Computed values

Within r2SCAN, MgHgZn₂Se₄ in R3m is found to have a harmonic average of the effective mass of holes over crystal directions of 0.323 mₑ. MgAl₂Te₄ in Ama2 was studied in v2-sregTM, where its harmonic average of the effective mass of holes over crystal directions equals 0.650 mₑ.